First-principles data

Compound; Method; Remark; Seebeck coefficient at 300 K [μV/K]
amorphous Ta₆₀Si₂₀N₂₀; DFT (r2SCAN); "a learned potential made the glass; some cells are partly ordered; not converged"; -0.3
amorphous W₆₅Al₁₉Ni₁₆ (at.%); DFT (r2SCAN); "a learned potential made the glass; some cells are partly ordered; not converged"; 1.0